Calculated properties

Calculations on tetragonal CuAuSn<sub>2</sub>Sb<sub>2</sub> in P-4m2 with GGA-PBEsol yield a unit cell volume of 144.0 Å³ and a number of formula units Z of 1.
Calculations on trigonal elemental selenium in P3<sub>1</sub>21 with PET-OMat-S (machine-learned potential) yield a unit-cell volume (3 atoms) of 92.87 Å³.
Calculations on orthorhombic HgMnO<sub>3</sub> in Pnma with r2SCAN+U yield a conventional cell volume (Z = 4) of 214.4 Å³.
With GGA-PBEsol, we obtain for cubic CuAl in Pm-3m a unit cell volume of 25.95 Å³ and a number of atoms in the cell of 2.
With r2SCAN+rVV10, we obtain for Y2MgSe4 in Fd-3m a unit cell volume of 1556 Å³ and a number of atoms in the cell of 56.
With DFT-LDA, we obtain for AgAuSb2Te2 in Cm a unit-cell volume of 306.2 Å³ and a number of atoms in the cell of 12.
Calculations on rhombohedral SrY<sub>2</sub>O in R-3m with r²SCAN yield a unit-cell volume (hexagonal axes, 12 atoms) of 315.0 Å³ and a volume per atom of 26.25 Å³.
With MS2, we obtain for trigonal Cs<sub>2</sub>TaCl<sub>6</sub> in P-3m1 a unit cell volume of 274.7 Å³ and a number of formula units Z of 1.
With r²SCAN, we obtain for Li2YbTaF8 in I-4 a conventional cell volume (Z = 2) of 273.1 Å³.
With WC, we obtain for MoNi2 in P6/mmm a unit cell volume (Z = 1) of 35.88 Å³ and a volume per atom of 11.96 Å³.
With vdW-DF3-opt2, we obtain for cubic RhNiCuSn in F-43m a unit-cell volume of 224.0 Å³ and a number of formula units Z of 4.
With r²SCAN, we obtain for monoclinic SrPo<sub>3</sub> in C2/m a volume of the unit cell of 339.0 Å³ and a number of formula units Z of 2.
Calculations on orthorhombic CdAlBiTe in Pmm2 with r²SCAN yield a volume of the conventional unit cell of 134.9 Å³, a number of atoms in the cell of 4 and a volume per atom of 33.73 Å³.
Calculations on tetragonal ZrAgGa<sub>2</sub> in P4/mmm with vdW-DF3-opt1 yield a unit-cell volume of 69.04 Å³ and a number of formula units Z of 1.
Calculations on cubic HfZrIrNi in F-43m with HSE yield a unit cell volume of 270.4 Å³, a number of atoms in the cell of 16 and a volume per atom of 16.90 Å³.
With PET-MAD-S 1.6 (machine-learned potential), we obtain for RbC in P-62m a volume of the unit cell (12 atoms) of 330.0 Å³.